Computed values

With LDA, we obtain for Au2 Co2 In1 Sb1 (space group P6̄m2, #187) (remark: another spin order may be lower) a total magnetic moment per formula unit of 0.70 μB.
With r²SCAN+rVV10, we obtain for Al2 Cd1 Se4 (space group Fd3̄m, #227) a net moment of 0.00 μB/formula unit.